half-Heusler SnPtMn (space group F-43m) / r²SCAN, harmonic / upper bound over lower bound of the lowest forbidden phonon frequency range (DFT-r2SCAN, 1 if there is none) 1 / DFT-r2SCAN zero point energy 25.1 meV/atom / r2SCAN vibrational entropy at 298 K 114.0 J/(mol K)
ZnY<sub>3</sub>PO<sub>3</sub>F<sub>2</sub> (space group R-3m) / r²SCAN, harmonic / upper bound over lower bound of the lowest forbidden phonon frequency range (DFT-r2SCAN, 1 if there is none) 1 / DFT-r2SCAN zero point energy 52.0 meV/atom / r2SCAN vibrational entropy at 298 K 228 J/(mol K)
K<sub>2</sub>Sb<sub>4</sub>O<sub>11</sub> (space group C2/m) / r²SCAN, harmonic / upper bound over lower bound of the lowest forbidden phonon frequency range (DFT-r2SCAN, 1 if there is none) 1 / DFT-r2SCAN zero point energy 68.0 meV/atom / r2SCAN vibrational entropy at 298 K 366 J/(mol K)
magnesium platinum silicide Mg<sub>2</sub>PtSi (space group P6<sub>3</sub>/mmc) / r²SCAN, harmonic / upper bound over lower bound of the lowest forbidden phonon frequency range (DFT-r2SCAN, 1 if there is none) 1 / DFT-r2SCAN zero point energy 40.1 meV/atom / r2SCAN vibrational entropy at 298 K 114.4 J/(mol K)
Bi (space group I-43d) / r²SCAN+rVV10, harmonic / upper bound over lower bound of the lowest forbidden phonon frequency range (DFT-r2SCAN, 1 if there is none) 1 / DFT-r2SCAN zero point energy 9.1 meV/atom / r2SCAN vibrational entropy at 298 K 63.2 J/(mol K) [lab value: Bi (metallic, R-3m): standard entropy = 13.6 cal/(mol K) (298 K)]
spinel Rh<sub>2</sub>ZnO<sub>4</sub>, element: O / r²SCAN, harmonic / upper bound over lower bound of the lowest forbidden phonon frequency range (DFT-r2SCAN, 1 if there is none) 1.14 / DFT-r2SCAN zero point energy 71.6 meV/atom / r2SCAN vibrational entropy at 298 K 116.9 J/(mol K) / mean vibration frequency of oxygen atoms with the r²SCAN meta-GGA 497 cm⁻¹ / mean force constant of O (r2SCAN) 244 N/m / square root of the one-axis MSD of oxygen atoms at 0 K calculated with the r²SCAN functional 0.0493 angstrom
cesium hafnium selenide Cs<sub>2</sub>HfSe<sub>3</sub> (space group Cmcm) / r²SCAN+rVV10, harmonic / upper bound over lower bound of the lowest forbidden phonon frequency range (DFT-r2SCAN, 1 if there is none) 1.23 / DFT-r2SCAN zero point energy 19.3 meV/atom / r2SCAN vibrational entropy at 298 K 290.4 J/(mol K)
Zr6Pb2O (space group P4/mnc) / r²SCAN, harmonic / upper bound over lower bound of the lowest forbidden phonon frequency range (DFT-r2SCAN, 1 if there is none) 1.31 / DFT-r2SCAN zero point energy 29.6 meV/atom / r2SCAN vibrational entropy at 298 K 323.1 J/(mol K)
gadolinium nickel boride GdNi<sub>4</sub>B (space group P6/mmm) / r²SCAN, harmonic / upper bound over lower bound of the lowest forbidden phonon frequency range (DFT-r2SCAN, 1 if there is none) 1.47 / DFT-r2SCAN zero point energy 43.9 meV/atom / r2SCAN vibrational entropy at 298 K 167.4 J/(mol K)
Y5AuTe4 (space group I4/m, no. 87), element: Au / r²SCAN+rVV10, harmonic / upper bound over lower bound of the lowest forbidden phonon frequency range (DFT-r2SCAN, 1 if there is none) 1 / DFT-r2SCAN zero point energy 21.8 meV/atom / r2SCAN vibrational entropy at 298 K 414 J/(mol K) / mean vibration frequency of gold atoms with the r²SCAN meta-GGA 88 cm⁻¹ / mean force constant of Au (r2SCAN) 106 N/m / square root of the one-axis MSD of gold atoms at 0 K calculated with the r²SCAN functional 0.034 angstrom
SbSiTe3 (space group R-3) / r²SCAN+rVV10, harmonic / upper bound over lower bound of the lowest forbidden phonon frequency range (DFT-r2SCAN, 1 if there is none) 1.48 / DFT-r2SCAN zero point energy 25.8 meV/atom / r2SCAN vibrational entropy at 298 K 213.0 J/(mol K)
TaZn<sub>3</sub> intermetallic (space group Pm-3m) / r²SCAN, harmonic / upper bound over lower bound of the lowest forbidden phonon frequency range (DFT-r2SCAN, 1 if there is none) 1 / DFT-r2SCAN zero point energy 29.1 meV/atom / r2SCAN vibrational entropy at 298 K 135.2 J/(mol K)
Ag2CdSnTe4 (space group I-42m) / r²SCAN+rVV10, harmonic / upper bound over lower bound of the lowest forbidden phonon frequency range (DFT-r2SCAN, 1 if there is none) 1.07 / DFT-r2SCAN zero point energy 18.7 meV/atom / r2SCAN vibrational entropy at 298 K 387.2 J/(mol K)
palladium germanide Pd<sub>5</sub>Ge<sub>2</sub> (space group C2/c) / r²SCAN, harmonic / upper bound over lower bound of the lowest forbidden phonon frequency range (DFT-r2SCAN, 1 if there is none) 1.06 / DFT-r2SCAN zero point energy 25.4 meV/atom / r2SCAN vibrational entropy at 298 K 275.8 J/(mol K)
GeTe<sub>2</sub> (space group P6<sub>3</sub>mc) / r²SCAN+D4, harmonic / upper bound over lower bound of the lowest forbidden phonon frequency range (DFT-r2SCAN, 1 if there is none) 1 / DFT-r2SCAN zero point energy 17.8 meV/atom / r2SCAN vibrational entropy at 298 K 142.8 J/(mol K)
palladium copper silicide Pd<sub>4</sub>Cu<sub>3</sub>Si (space group I4/mmm) / r²SCAN, harmonic / upper bound over lower bound of the lowest forbidden phonon frequency range (DFT-r2SCAN, 1 if there is none) 1 / DFT-r2SCAN zero point energy 30.2 meV/atom / r2SCAN vibrational entropy at 298 K 272.0 J/(mol K)